First-principles data

Formula & Symmetry & Functional & Volume of the conventional unit cell [Å³] & Number of atoms in the cell \\
\hline
SrNp$_2$N$_4$ & Cmcm & r²SCAN & 430.9 & 28 \\